Calculated properties

compound & symmetry & case & theory & result \\
\hline
lead zirconium oxide Pb$_{2}$ZrO$_{5}$ & No. 14 & - & PET-MAD, harmonic, on a structure that the potential relaxed and DFT didn't & MLIP ratio of the top to the bottom of the first phonon gap (1 if gapless) 1.03; MLIP zero-point energy E$_{ZPE}$ 53.2 meV/atom; harmonic lattice entropy at 298 K from ML force field phonons 201.6 J/(mol K) \\
Au$_{3}$SbSe$_{4}$ & No. 2 & - & PET-MAD, harmonic, on a structure that the potential relaxed and DFT didn't & MLIP ratio of the top to the bottom of the first phonon gap (1 if gapless) 1.17; MLIP zero-point energy E$_{ZPE}$ 22.3 meV/atom; harmonic lattice entropy at 298 K from ML force field phonons 358.4 J/(mol K) \\
AsGaO$_{6}$Ti & No. 14 & - & PET-MAD, harmonic, on a structure that the potential relaxed and DFT didn't & MLIP ratio of the top to the bottom of the first phonon gap (1 if gapless) 1; MLIP zero-point energy E$_{ZPE}$ 77.3 meV/atom; harmonic lattice entropy at 298 K from ML force field phonons 137.7 J/(mol K) \\
ruthenium arsenide Ru$_{3}$As$_{2}$ & No. 12 & - & PET-MAD, harmonic, on a structure that the potential relaxed and DFT didn't & MLIP ratio of the top to the bottom of the first phonon gap (1 if gapless) 1; MLIP zero-point energy E$_{ZPE}$ 30.8 meV/atom; harmonic lattice entropy at 298 K from ML force field phonons 169.5 J/(mol K) \\
BiSb2Se5 & Pnnm & - & PET-MAD, harmonic, on a structure that the potential relaxed and DFT didn't & MLIP ratio of the top to the bottom of the first phonon gap (1 if gapless) 1.09; MLIP zero-point energy E$_{ZPE}$ 20.5 meV/atom; harmonic lattice entropy at 298 K from ML force field phonons 358.4 J/(mol K) \\
intermetallic Zr$_{3}$Ti$_{2}$Mn$_{3}$ & No. 191 & - & PET-OMat, harmonic, on a structure that the potential relaxed and DFT didn't & MLIP ratio of the top to the bottom of the first phonon gap (1 if gapless) 1; MLIP zero-point energy E$_{ZPE}$ 32.8 meV/atom; harmonic lattice entropy at 298 K from ML force field phonons 251.2 J/(mol K) \\
Al4Se3S2 & C2/m & element: Al & a learned potential, harmonic, on a structure that the potential relaxed and DFT didn't & MLIP ratio of the top to the bottom of the first phonon gap (1 if gapless) 1; MLIP zero-point energy E$_{ZPE}$ 37.7 meV/atom; harmonic lattice entropy at 298 K from ML force field phonons 261.0 J/(mol K); average vibrational frequency of Al from a machine-learning potential 233 cm⁻¹; rms displacement of Al along one axis at 298 K from a machine-learned potential 0.099 Å \\
calcium zinc oxide Ca$_{3}$Zn$_{2}$O$_{5}$ & No. 55 & - & PET-MAD, harmonic, on a structure that the potential relaxed and DFT didn't & MLIP ratio of the top to the bottom of the first phonon gap (1 if gapless) 1.08; MLIP zero-point energy E$_{ZPE}$ 54.7 meV/atom; harmonic lattice entropy at 298 K from ML force field phonons 222 J/(mol K) \\
N$_{2}$OSr$_{4}$ & No. 227 & - & PET-MAD, harmonic, on a structure that the potential relaxed and DFT didn't & MLIP ratio of the top to the bottom of the first phonon gap (1 if gapless) 1.04; MLIP zero-point energy E$_{ZPE}$ 38.8 meV/atom; harmonic lattice entropy at 298 K from ML force field phonons 207.9 J/(mol K) \\
L12 GeNi$_{3}$ & No. 221 & - & a learned potential, harmonic, on a structure that the potential relaxed and DFT didn't & MLIP ratio of the top to the bottom of the first phonon gap (1 if gapless) 1; MLIP zero-point energy E$_{ZPE}$ 36.5 meV/atom; harmonic lattice entropy at 298 K from ML force field phonons 114.8 J/(mol K) \\
FeO$_{8}$P$_{2}$Zn$_{2}$ & No. 147 & - & a learned potential, harmonic, on a structure that the potential relaxed and DFT didn't & MLIP ratio of the top to the bottom of the first phonon gap (1 if gapless) 1.13; MLIP zero-point energy E$_{ZPE}$ 87.4 meV/atom; harmonic lattice entropy at 298 K from ML force field phonons 231 J/(mol K) \\
FeBi2 & I4/mcm & - & a learned potential, harmonic, on a structure that the potential relaxed and DFT didn't & MLIP ratio of the top to the bottom of the first phonon gap (1 if gapless) 1; MLIP zero-point energy E$_{ZPE}$ 15.1 meV/atom; harmonic lattice entropy at 298 K from ML force field phonons 151.8 J/(mol K) \\
barium neodymium phosphide Ba$_{2}$Nd$_{7}$P$_{6}$ & No. 166 & element: Ba & a learned potential, harmonic, on a structure that the potential relaxed and DFT didn't & MLIP ratio of the top to the bottom of the first phonon gap (1 if gapless) 1.31; MLIP zero-point energy E$_{ZPE}$ 29.1 meV/atom; harmonic lattice entropy at 298 K from ML force field phonons 556 J/(mol K); average vibrational frequency of Ba from a machine-learning potential 56 cm⁻¹ \\
ordered Sc$_{0.4}$Ga$_{0.6}$N & No. 31 & - & PET-MAD, harmonic, on a structure that the potential relaxed and DFT didn't & MLIP ratio of the top to the bottom of the first phonon gap (1 if gapless) 1; MLIP zero-point energy E$_{ZPE}$ 73.9 meV/atom; harmonic lattice entropy at 298 K from ML force field phonons 32.4 J/(mol K) \\
yttrium titanium nitride YTi$_{3}$N$_{5}$ & No. 63 & - & PET-MAD, harmonic, on a structure that the potential relaxed and DFT didn't & MLIP ratio of the top to the bottom of the first phonon gap (1 if gapless) 1; MLIP zero-point energy E$_{ZPE}$ 72.0 meV/atom; harmonic lattice entropy at 298 K from ML force field phonons 147.6 J/(mol K) \\
CoSc2VN4 & P21/c & - & PET-MAD, harmonic, on a structure that the potential relaxed and DFT didn't & MLIP ratio of the top to the bottom of the first phonon gap (1 if gapless) 1.01; MLIP zero-point energy E$_{ZPE}$ 71.8 meV/atom; harmonic lattice entropy at 298 K from ML force field phonons 128.0 J/(mol K) \\